Simulation summary

At the r2SCAN level, the rubidium cadmium titanium selenide Rb₂CdTiSe₄ (space group Fddd) shows a net moment of 0.00 μB/formula unit. According to r2SCAN, Fe₂O₅P (space group I4₁md) has a net moment of 0.00 μB/formula unit. According to r2SCAN, PbGaF7 (space group Imma) has a net moment of 0.00 μB/formula unit. At the HSE06 level, WCo8 (space group I4/mmm) shows a net moment of 15.06 μB/formula unit.